DFT results

SevenNet-0 (machine-learned potential) run on trigonal SrBa2F6 (P-3m1) finished: cell volume (Z = 1) = 174.9 Å³
DFT (PBEsol) run on orthorhombic Ni3GeS (Pmc21) finished: cell volume = 132.3 Å³, number of formula units Z = 2, volume per atom = 13.23 Å³
DFT (PBEsol) run on hexagonal Fe2Mo (P63/mmc) (remark: doubtful) finished: cell volume = 140.6 Å³, number of atoms in the cell = 12
r2SCAN meta-GGA run on orthorhombic Pd4Ge2Si3 (Amm2) finished: cell volume (18 atoms) = 284.4 Å³, volume per atom = 15.80 Å³
r2SCAN meta-GGA run on tetragonal CeCdV2O8 (I-4m2) finished: cell volume (24 atoms) = 324.0 Å³
MS2 run on α-magnesium dihydride finished: cell volume = 59.71 Å³, number of atoms in the cell = 6
DFT (PBEsol) run on berthierite (FeSb2S4) finished: cell volume (28 atoms) = 529.0 Å³
HSE06 hybrid DFT run on orthorhombic Y3Ni4Sn4 (Immm) finished: cell volume = 430.4 Å³, number of formula units Z = 2
DFT (PBE) run on rhombohedral InGa5AlSb7 (R3m) finished: cell volume (hexagonal axes, 42 atoms) = 1300 Å³
TPSS run on breithauptite (nickel monoantimonide) finished: cell volume = 68.25 Å³, number of atoms in the cell = 4
r2SCAN meta-GGA run on trigonal Sc3Bi2Te (P-3m1) finished: cell volume = 159.6 Å³, number of formula units Z = 1
DFT (PBE) run on monoclinic Pt2Co2SiGe3 (Pm) finished: cell volume = 118.0 Å³, number of atoms in the cell = 8
SevenNet-l3i5 (machine-learned potential) run on monoclinic Cd3Te2Se (Cm) finished: cell volume (24 atoms) = 823.1 Å³
r2SCAN meta-GGA run on CdInAsS (R3m) finished: cell volume (hexagonal axes) = 324.4 Å³, number of atoms in the cell = 12
DFT (PBEsol) run on monoclinic GeSi3C4 (Cm) finished: cell volume (16 atoms) = 172.6 Å³
PET-OMAD-S (machine-learned potential) run on tetragonal ZrSe (P4/nmm) finished: cell volume = 78.79 Å³, number of atoms in the cell = 4
PET-OMAD-S (machine-learned potential) run on cubic ScZrRhCu (F-43m) finished: cell volume = 268.0 Å³, number of formula units Z = 4
PET-MAD-S 1.6+D3(BJ) (machine-learned potential) run on trigonal calcium nitride chloride (P-3m1) finished: cell volume = 74.86 Å³, number of atoms in the cell = 4, volume per atom = 18.72 Å³
r2SCAN meta-GGA run on rhombohedral Sc3Hf5N8 (R-3m) finished: cell volume (hexagonal axes, Z = 3) = 551.0 Å³
r2SCAN+U run on RaCu2O4 (P4/mnc) finished: cell volume = 233.8 Å³, number of formula units Z = 2
SevenNet-l3i5 (machine-learned potential) run on orthorhombic NiIr2Cu3 (Pmmm) finished: cell volume = 77.19 Å³, number of atoms in the cell = 6
r2SCAN+rVV10 run on trigonal Lu2AgBiTe2 (P-3m1) finished: cell volume = 170.2 Å³, number of formula units Z = 1
r2SCAN meta-GGA run on tetragonal Al2TeSe4 (I4/m) finished: cell volume (Z = 2) = 376.2 Å³
SevenNet-l3i5 (machine-learned potential) run on tetragonal AgNi7 (P4/mmm) finished: cell volume = 94.10 Å³, number of formula units Z = 1